Computed values

1T-titanium ditelluride (TiTe2) in P-3m1
functional: r2SCAN+rVV10
distance to the convex hull: 0.0 meV atom⁻¹
E_coh per atom: 4.14 eV/atom
density of states at the Fermi energy: 0.42 per eV per atom
bare Sommerfeld coefficient: 2.94 mJ/(mol K²)
crystallographic density D_x: 6.14 g/cc
ΔH_f (incl. SOC): -0.828 eV/atom
measured: cohesive energy = 3.84 eV per atom (heats of formation), density = 6.26 g/cm³ (CdI2 type, X-ray diffraction), formation enthalpy = -50.9 kcal/mol

Zr3NbGa2C2 (zirconium niobium gallium carbide) in P-3m1
functional: PBEsol+DMFT
electronic specific heat coefficient C_el/T: 6.640 mJ/(mol K²)

Ba3Si5 (barium silicide) in Cmcm
functional: r2SCAN meta-GGA
distance to the convex hull: 2 meV atom⁻¹
E_coh per atom: 4.16 eV/atom
density of states at the Fermi energy: 0.44 per eV per atom
bare Sommerfeld coefficient: 8.24 mJ/(mol K²)
crystallographic density D_x: 4.09 g/cc

Sr2MnO3F in P4/nmm
functional: r2SCAN+U
Cv (T = 50 K): 28.7 J/(mol K)
Cv (T = 100 K): 75.6 J/(mol K)
Cv (T = 200 K): 126.7 J/(mol K)
Cv (T = 298 K): 147.7 J/(mol K)
Cv (T = 600 K): 166.6 J/(mol K)
Cv (T = 1000 K): 171.5 J/(mol K)

Mg2ZnAs2 in P3m1
functional: r2SCAN meta-GGA
Cv (T = 50 K): 36.5 J/(mol K)
Cv (T = 100 K): 79.0 J/(mol K)
Cv (T = 200 K): 108.5 J/(mol K)
Cv (T = 298 K): 117.0 J/(mol K)
Cv (T = 600 K): 122.5 J/(mol K)
Cv (T = 1000 K): 124.0 J/(mol K)

Cu2CoO4 (copper cobalt oxide) in Fd-3m
functional: r2SCAN+U
density of states at the Fermi energy: 0.06 per eV per atom
bare Sommerfeld coefficient: 1.05 mJ/(mol K²)
crystallographic density D_x: 5.91 g/cc

Hf6Fe5Cu intermetallic in Immm
functional: r2SCAN meta-GGA
distance to the convex hull: 78 meV atom⁻¹
E_coh per atom: 5.57 eV/atom
density of states at the Fermi energy: 0.43 per eV per atom
bare Sommerfeld coefficient: 12.1 mJ/(mol K²)
crystallographic density D_x: 12.48 g/cc
ΔH_f (incl. SOC): -0.131 eV/atom

Fe2NiZnN (iron nickel zinc nitride) in P4/mmm
functional: PBEsol+DMFT
electronic specific heat coefficient C_el/T: 87.60 mJ/(mol K²)

Tb6Dy3Tm2Th intermetallic in C2/m
functional: r2SCAN meta-GGA
density of states at the Fermi energy: 1.18 per eV per atom
bare Sommerfeld coefficient: 33.4 mJ/(mol K²)
crystallographic density D_x: 8.77 g/cc
net non-4f magnetic moment: 0.00 μB per formula unit

VMnFeGa intermetallic in P-43m
functional: PBEsol+DMFT
electronic specific heat coefficient C_el/T: 31.596 mJ/(mol K²)

MgZrCoIn intermetallic in P4222
functional: PBEsol+DMFT
electronic specific heat coefficient C_el/T: 5.008 mJ/(mol K²)

Ba2Mg(BO3)2 in R-3m
functional: a learned potential, harmonic, at constant volume, on a structure that the potential relaxed and DFT didn't
harmonic phonon heat capacity at 298 K calculated with a machine-learned potential: 187 J/(mol K)

VMnFeGe (vanadium manganese iron germanide) in F-43m
functional: r2SCAN meta-GGA
distance to the convex hull: 99 meV atom⁻¹
E_coh per atom: 4.25 eV/atom
density of states at the Fermi energy: 0.07 per eV per atom
bare Sommerfeld coefficient: 0.64 mJ/(mol K²)
crystallographic density D_x: 8.52 g/cc

TiFe3Co4 intermetallic in Pmmm
functional: r2SCAN meta-GGA
distance to the convex hull: 25 meV atom⁻¹
E_coh per atom: 4.94 eV/atom
density of states at the Fermi energy: 0.35 per eV per atom
bare Sommerfeld coefficient: 6.64 mJ/(mol K²)
crystallographic density D_x: 7.89 g/cc

Pt6AgZn10 intermetallic in P-31m
functional: r2SCAN meta-GGA
distance to the convex hull: 81 meV atom⁻¹
E_coh per atom: 3.47 eV/atom
density of states at the Fermi energy: 0.32 per eV per atom
bare Sommerfeld coefficient: 12.9 mJ/(mol K²)
crystallographic density D_x: 12.73 g/cc
ΔH_f (incl. SOC): -0.406 eV/atom

K2PdO2 (potassium palladium oxide) in Immm
functional: r2SCAN, harmonic
first phonon band gap edge ratio from r2SCAN (upper/lower, 1 when there is no gap): 1.36
vibrational zero-point energy at the r²SCAN level: 45.2 meV atom⁻¹
DFT (r2SCAN) vibrational entropy at T = 298 K: 139.5 J/(mol K)

TaPd12Cu6 in R-3
functional: r2SCAN meta-GGA
distance to the convex hull: 33 meV atom⁻¹
E_coh per atom: 4.42 eV/atom
density of states at the Fermi energy: 0.36 per eV per atom
bare Sommerfeld coefficient: 16.0 mJ/(mol K²)
crystallographic density D_x: 11.45 g/cc
ΔH_f (incl. SOC): -0.184 eV/atom

cubic potassium cesium antimonide (CsK2Sb)
functional: r2SCAN+rVV10
Cv (T = 50 K): 65.2 J/(mol K)
Cv (T = 100 K): 88.4 J/(mol K)
Cv (T = 200 K): 96.8 J/(mol K)
Cv (T = 298 K): 98.4 J/(mol K)
Cv (T = 600 K): 99.6 J/(mol K)
Cv (T = 1000 K): 99.6 J/(mol K)

V4Mn3Ga intermetallic in Pmmm
functional: r2SCAN meta-GGA
distance to the convex hull: 60 meV atom⁻¹
E_coh per atom: 4.10 eV/atom
density of states at the Fermi energy: 0.63 per eV per atom
bare Sommerfeld coefficient: 11.84 mJ/(mol K²)
crystallographic density D_x: 6.63 g/cc

PtGe2O6 in P42/mnm
functional: r2SCAN, quasi-harmonic to first order, at constant pressure, with the electrons' part, if any
heat capacity at constant pressure at 300 K (r2SCAN): 155.7 J/(mol K)

Ca3Ni4P4 (calcium nickel phosphide) in Immm
functional: r2SCAN meta-GGA
distance to the convex hull: 10 meV atom⁻¹
E_coh per atom: 4.47 eV/atom
density of states at the Fermi energy: 0.56 per eV per atom
bare Sommerfeld coefficient: 14.4 mJ/(mol K²)
crystallographic density D_x: 4.56 g/cc

Nb2W3Mo6 intermetallic in C2/m
functional: r2SCAN meta-GGA
distance to the convex hull: 42 meV atom⁻¹
E_coh per atom: 6.45 eV/atom
density of states at the Fermi energy: 0.48 per eV per atom
bare Sommerfeld coefficient: 12.3 mJ/(mol K²)
crystallographic density D_x: 12.33 g/cc
ΔH_f (incl. SOC): -0.033 eV/atom

ZrCo2P2 in P-3m1
functional: PBEsol+DMFT
electronic specific heat coefficient C_el/T: 13.755 mJ/(mol K²)

NbIr2Al6 intermetallic in Fmmm
functional: PBEsol+DMFT
electronic specific heat coefficient C_el/T: 17.802 mJ/(mol K²)

non-crystalline Si24Mg14.1O62
functional: r2SCAN+rVV10
remark: a learned potential made the glass
phonon entropy at 300 K: 1.77 k_B per atom
zero-point vibrational energy: 95.3 meV atom⁻¹

PtCu2Al4 intermetallic in Cmmm
functional: DFT (PBEsol)
frequency of the lowest Γ-point optical mode (negative values denote imaginary frequencies): 93.52 cm-1
average linear thermal expansion coefficient at 300 K: 12.26 ×10⁻⁶ K⁻¹
mean Gruneisen parameter ⟨γ⟩ (300 K): 1.941
Cp (300 K): 162.96 J/(mol K)
S(298.15 K): 204.12 J/(mol K)

YMgPt4Al2 intermetallic in R-3m
functional: r2SCAN meta-GGA
distance to the convex hull: 84 meV atom⁻¹
E_coh per atom: 5.55 eV/atom
density of states at the Fermi energy: 0.43 per eV per atom
bare Sommerfeld coefficient: 8.08 mJ/(mol K²)
crystallographic density D_x: 11.6 g/cc
ΔH_f (incl. SOC): -1.052 eV/atom

Mn3Cr9S16 (manganese chromium sulfide) in R3m
functional: r2SCAN meta-GGA
distance to the convex hull: 13 meV atom⁻¹
E_coh per atom: 4.23 eV/atom
density of states at the Fermi energy: 0.14 per eV per atom
bare Sommerfeld coefficient: 9.0 mJ/(mol K²)
crystallographic density D_x: 3.69 g/cc

Ti2MnRh2CoAl2 in P-4m2
functional: PBEsol+DMFT
electronic specific heat coefficient C_el/T: 5.408 mJ/(mol K²)

BaSn2S5 (barium tin sulfide) in Pccn
functional: r2SCAN+rVV10
Cv (T = 50 K): 58.4 J/(mol K)
Cv (T = 100 K): 115.2 J/(mol K)
Cv (T = 200 K): 166.4 J/(mol K)
Cv (T = 298 K): 183.2 J/(mol K)
Cv (T = 600 K): 195.2 J/(mol K)
Cv (T = 1000 K): 197.6 J/(mol K)

SrFeB in P4/nmm, (100) surface, 7.4 Å film
functional: PBEsol+DMFT
electronic specific heat coefficient C_el/T: 13.950 mJ/(mol K²)

Nb9Mn4Ge (niobium manganese germanide) in I4/mcm
functional: r2SCAN meta-GGA
E_coh per atom: 5.46 eV/atom
density of states at the Fermi energy: 0.71 per eV per atom
bare Sommerfeld coefficient: 23.4 mJ/(mol K²)
crystallographic density D_x: 8.13 g/cc